DFT results

Compound & Symmetry & Theory & Mean linear thermal expansion coefficient at 300 K [10⁻⁶/K] & Mean Grüneisen parameter at 300 K & Heat capacity at constant pressure at 300 K [J/(mol K)] & Entropy at 298.15 K [J/(mol K)] \\
\hline
ordered Cd$_{0.75}$Hg$_{0.25}$S & P-43m & PET-OMAD-S (machine-learned potential) & 4.202 & 0.486 & 46.60 & 76.46 \\
Zn3CdTe4 & P-43m & PET-OMAD-S (machine-learned potential) & 8.203 & 0.852 & 194.16 & 338.72 \\
ordered NaInSe$_{1.5}$S$_{0.5}$ & Cm & PET-OMAD-S (machine-learned potential) & 22.71 & 1.601 & 99.12 & 154.72 \\
CaMgGe & F-43m & PET-OMAD-S (machine-learned potential) & 15.02 & 1.269 & 71.76 & 98.31 \\